First-principles data

Compound & Symmetry & Method & Result \\
\hline
Li$_{3}$AuHg$_{2}$In$_{3}$ & P$\bar{6}$2m & r2SCAN & interband part of Im ε(ω) at a photon energy of 3 eV 13; interband part of Im ε(ω) at a photon energy of 5 eV 3.0 \\
La$_{2}$NiPt$_{3}$Zn$_{4}$ & P$\bar{4}$m2 & r2SCAN & interband part of Im ε(ω) at a photon energy of 0.5 eV 84; interband part of Im ε(ω) at a photon energy of 0.75 eV 71; interband part of Im ε(ω) at a photon energy of 1 eV 37; interband part of Im ε(ω) at a photon energy of 1.25 eV 24; interband part of Im ε(ω) at a photon energy of 1.5 eV 22; interband part of Im ε(ω) at a photon energy of 2 eV 14 \\
La$_{2}$MgInN & P4/mmm & r2SCAN & interband part of Im ε(ω) at a photon energy of 0.5 eV 37; interband part of Im ε(ω) at a photon energy of 0.75 eV 20; interband part of Im ε(ω) at a photon energy of 1 eV 23; interband part of Im ε(ω) at a photon energy of 1.25 eV 22; interband part of Im ε(ω) at a photon energy of 1.5 eV 18; interband part of Im ε(ω) at a photon energy of 2 eV 19 \\
BaAuAl & P2$_{1}$3 & r2SCAN & interband part of Im ε(ω) at a photon energy of 0.5 eV 32; interband part of Im ε(ω) at a photon energy of 0.75 eV 26; interband part of Im ε(ω) at a photon energy of 1 eV 29; interband part of Im ε(ω) at a photon energy of 1.25 eV 31; interband part of Im ε(ω) at a photon energy of 1.5 eV 29; interband part of Im ε(ω) at a photon energy of 2 eV 16 \\
Cu$_{2}$IrIn & P4/mmm & r2SCAN & interband part of Im ε(ω) at a photon energy of 3 eV 14; interband part of Im ε(ω) at a photon energy of 5 eV 7.9 \\
TiNbNi$_{2}$ & P4/mmm & r2SCAN & interband part of Im ε(ω) at a photon energy of 3 eV 23; interband part of Im ε(ω) at a photon energy of 5 eV 14 \\
Zr3RhPt2Al3 & P-62m & r2SCAN & interband part of Im ε(ω) at a photon energy of 0.5 eV 30; interband part of Im ε(ω) at a photon energy of 0.75 eV 37; interband part of Im ε(ω) at a photon energy of 1 eV 22; interband part of Im ε(ω) at a photon energy of 1.25 eV 20; interband part of Im ε(ω) at a photon energy of 1.5 eV 23; interband part of Im ε(ω) at a photon energy of 2 eV 27 \\
ordered Rh$_{2}$As$_{0.8}$P$_{0.2}$ & R$\bar{3}$m & r2SCAN & interband part of Im ε(ω) at a photon energy of 3 eV 10; interband part of Im ε(ω) at a photon energy of 5 eV 11 \\
Nb3Mn2Fe & P4/mmm & r2SCAN & interband part of Im ε(ω) at a photon energy of 0.5 eV 55; interband part of Im ε(ω) at a photon energy of 0.75 eV 33; interband part of Im ε(ω) at a photon energy of 1 eV 29; interband part of Im ε(ω) at a photon energy of 1.25 eV 37; interband part of Im ε(ω) at a photon energy of 1.5 eV 39; interband part of Im ε(ω) at a photon energy of 2 eV 38 \\
Ca$_{4}$PdIn & C2/c & r2SCAN & interband part of Im ε(ω) at a photon energy of 0.5 eV 62; interband part of Im ε(ω) at a photon energy of 0.75 eV 52; interband part of Im ε(ω) at a photon energy of 1 eV 37; interband part of Im ε(ω) at a photon energy of 1.25 eV 24; interband part of Im ε(ω) at a photon energy of 1.5 eV 18; interband part of Im ε(ω) at a photon energy of 2 eV 9.5 \\
CaVMnP$_{2}$ & I$\bar{4}$m2 & r2SCAN & interband part of Im ε(ω) at a photon energy of 3 eV 9.9; interband part of Im ε(ω) at a photon energy of 5 eV 10 \\
Zr2TaCu6 & P6/mmm & r2SCAN & interband part of Im ε(ω) at a photon energy of 3 eV 14; interband part of Im ε(ω) at a photon energy of 5 eV 5.9 \\
Y$_{6}$Mg$_{23}$Si & Fm$\bar{3}$m & r2SCAN & interband part of Im ε(ω) at a photon energy of 0.5 eV 103; interband part of Im ε(ω) at a photon energy of 0.75 eV 85; interband part of Im ε(ω) at a photon energy of 1 eV 58; interband part of Im ε(ω) at a photon energy of 1.25 eV 41; interband part of Im ε(ω) at a photon energy of 1.5 eV 21; interband part of Im ε(ω) at a photon energy of 2 eV 22 \\
CaIr$_{2}$In$_{5}$ & Immm & r2SCAN & interband part of Im ε(ω) at a photon energy of 3 eV 9.7; interband part of Im ε(ω) at a photon energy of 5 eV 6.8 \\
Ba2Pd4ZnAs3 & P-4m2 & r2SCAN & interband part of Im ε(ω) at a photon energy of 3 eV 6.6; interband part of Im ε(ω) at a photon energy of 5 eV 6.3 \\
AgZn5Al2 & Pbam & r2SCAN & interband part of Im ε(ω) at a photon energy of 3 eV 13; interband part of Im ε(ω) at a photon energy of 5 eV 2.0 \\
Ba$_{4}$PdCu$_{3}$ & Pmm2 & r2SCAN & interband part of Im ε(ω) at a photon energy of 3 eV 8.3; interband part of Im ε(ω) at a photon energy of 5 eV 2.8 \\
Mg$_{3}$Rh$_{4}$As & I4/mmm & r2SCAN & interband part of Im ε(ω) at a photon energy of 3 eV 12; interband part of Im ε(ω) at a photon energy of 5 eV 7.4 \\
ZrSnGe & Cmcm & r2SCAN & interband part of Im ε(ω) at a photon energy of 3 eV 22; interband part of Im ε(ω) at a photon energy of 5 eV 13 \\
Ti$_{3}$Mn$_{2}$In & P4/mmm & r2SCAN & interband part of Im ε(ω) at a photon energy of 3 eV 22; interband part of Im ε(ω) at a photon energy of 5 eV 11 \\
NiIr$_{3}$ & P4/mmm & r2SCAN & interband part of Im ε(ω) at a photon energy of 0.5 eV 175; interband part of Im ε(ω) at a photon energy of 0.75 eV 107; interband part of Im ε(ω) at a photon energy of 1 eV 68; interband part of Im ε(ω) at a photon energy of 1.25 eV 56; interband part of Im ε(ω) at a photon energy of 1.5 eV 45; interband part of Im ε(ω) at a photon energy of 2 eV 34 \\
Li$_{3}$AgHg & C2/c & r2SCAN & interband part of Im ε(ω) at a photon energy of 0.5 eV 64; interband part of Im ε(ω) at a photon energy of 0.75 eV 44; interband part of Im ε(ω) at a photon energy of 1 eV 26; interband part of Im ε(ω) at a photon energy of 1.25 eV 15; interband part of Im ε(ω) at a photon energy of 1.5 eV 10; interband part of Im ε(ω) at a photon energy of 2 eV 8.1 \\
MnPd$_{4}$Au$_{4}$ & I4/mmm & r2SCAN & interband part of Im ε(ω) at a photon energy of 0.5 eV 34; interband part of Im ε(ω) at a photon energy of 0.75 eV 24; interband part of Im ε(ω) at a photon energy of 1 eV 22; interband part of Im ε(ω) at a photon energy of 1.25 eV 23; interband part of Im ε(ω) at a photon energy of 1.5 eV 23; interband part of Im ε(ω) at a photon energy of 2 eV 17 \\
AuSn$_{3}$Se$_{4}$ & I4/mmm & r²SCAN+rVV10 & interband part of Im ε(ω) at a photon energy of 3 eV 17; interband part of Im ε(ω) at a photon energy of 5 eV 5.5 \\
Y3Ir2Ga9 & Immm & r2SCAN & interband part of Im ε(ω) at a photon energy of 0.5 eV 31; interband part of Im ε(ω) at a photon energy of 0.75 eV 26; interband part of Im ε(ω) at a photon energy of 1 eV 24; interband part of Im ε(ω) at a photon energy of 1.25 eV 30; interband part of Im ε(ω) at a photon energy of 1.5 eV 32; interband part of Im ε(ω) at a photon energy of 2 eV 31 \\
CrAl$_{3}$ & Pm$\bar{3}$m & r2SCAN & interband part of Im ε(ω) at a photon energy of 0.5 eV 25; interband part of Im ε(ω) at a photon energy of 0.75 eV 34; interband part of Im ε(ω) at a photon energy of 1 eV 33; interband part of Im ε(ω) at a photon energy of 1.25 eV 29; interband part of Im ε(ω) at a photon energy of 1.5 eV 25; interband part of Im ε(ω) at a photon energy of 2 eV 27 \\
TaPt$_{3}$Cu & C2/c & r2SCAN & interband part of Im ε(ω) at a photon energy of 0.5 eV 68; interband part of Im ε(ω) at a photon energy of 0.75 eV 46; interband part of Im ε(ω) at a photon energy of 1 eV 33; interband part of Im ε(ω) at a photon energy of 1.25 eV 28; interband part of Im ε(ω) at a photon energy of 1.5 eV 25; interband part of Im ε(ω) at a photon energy of 2 eV 27 \\
VNi$_{4}$Pt$_{3}$ & I4/mmm & r2SCAN & interband part of Im ε(ω) at a photon energy of 3 eV 14; interband part of Im ε(ω) at a photon energy of 5 eV 5.5 \\
Ti6FeCo & I4/mmm & r2SCAN & interband part of Im ε(ω) at a photon energy of 0.5 eV 56; interband part of Im ε(ω) at a photon energy of 0.75 eV 49; interband part of Im ε(ω) at a photon energy of 1 eV 38; interband part of Im ε(ω) at a photon energy of 1.25 eV 31; interband part of Im ε(ω) at a photon energy of 1.5 eV 25; interband part of Im ε(ω) at a photon energy of 2 eV 23 \\
Y$_{3}$Sc$_{2}$S$_{7}$ & Cm & r2SCAN & interband part of Im ε(ω) at a photon energy of 0.5 eV 0.62; interband part of Im ε(ω) at a photon energy of 0.75 eV 2.5; interband part of Im ε(ω) at a photon energy of 1 eV 4.6; interband part of Im ε(ω) at a photon energy of 1.25 eV 4.4; interband part of Im ε(ω) at a photon energy of 1.5 eV 2.8; interband part of Im ε(ω) at a photon energy of 2 eV 0.74 \\
Y$_{4}$BiSeS$_{2}$ & P2/m & r2SCAN & interband part of Im ε(ω) at a photon energy of 0.5 eV 40; interband part of Im ε(ω) at a photon energy of 0.75 eV 25; interband part of Im ε(ω) at a photon energy of 1 eV 15; interband part of Im ε(ω) at a photon energy of 1.25 eV 15; interband part of Im ε(ω) at a photon energy of 1.5 eV 12; interband part of Im ε(ω) at a photon energy of 2 eV 7.7 \\
MgZr$_{3}$N & Pm$\bar{3}$m & r2SCAN & interband part of Im ε(ω) at a photon energy of 0.5 eV 22; interband part of Im ε(ω) at a photon energy of 0.75 eV 33; interband part of Im ε(ω) at a photon energy of 1 eV 31; interband part of Im ε(ω) at a photon energy of 1.25 eV 23; interband part of Im ε(ω) at a photon energy of 1.5 eV 21; interband part of Im ε(ω) at a photon energy of 2 eV 16 \\